First-principles data

K2V(CO3)(PO4) (No. 11) | r2SCAN+U | mean Bader charge on potassium atoms 0.88 e | mean Bader charge on vanadium atoms 2.01 e | mean Bader charge on carbon atoms 2.37 e | mean Bader charge on phosphorus atoms 3.88 e | mean Bader charge on oxygen atoms -1.43 e
Ti2Ge (No. 189) | optB88-vdW | volume per atom 16.4 Å^3/atom
SrCaP2 (No. 189), P-site C, 4h position, fractional coordinates 1/3, 2/3, 0.31 | r2SCAN+rVV10 with HSE06 band edges | zero-phonon line (ZPL) for hole capture at q = -1 0.97 eV | reorganization energy for hole capture by the q = -1 defect 0.35 eV | average phonon energy for hole capture in charge state -1 35 meV | lower bound on the Huang–Rhys factor S for hole capture in charge state -1 10.1 | ΔE_b (classical, nonradiative hole capture, q = -1) 0.27 eV | luminescence band maximum for radiative capture of a hole by the defect with charge -1 0.62 eV
Hf2ZrV2Se10 (No. 12), Se-site P (next to 2 Hf and 1 V), dopant: P, 5% | rVV10 (remark: doubtful: the cells may differ in a second way, such as a distortion that only some of them made, so their differences needn't come from the stated change) | electronic density of states near the Fermi level (within about 0.4 eV) 0.401 states/eV per atom | spin polarization P close to the Fermi level 55.08 % | total spin magnetic moment of the cell 3.28 Bohr magnetons